Calculated properties

formula & space group & system & functional & absorption edge at α = 10 μm⁻¹ [eV] & R(589 nm) [%] & refractive index at 589 nm & imaginary refractive index (589 nm) & refractive index at 193 nm & imaginary refractive index (193 nm) & measured \\
\hline
SrAl2O4 & P2_1 & -1% equibiaxial strain in (010) & PBEsol & 5.675 & 7.745 & 1.771 & 0.000 & 2.190 & 0.255 & unstrained SrAl2O4 (P21): refractive index = 1.649 (at 589 nm, least principal value) \\
HfSeTe & I2_12_12_1 & - & TPSS & 2.030 & 28.99 & 3.233 & 0.541 & 1.623 & 1.092 & - \\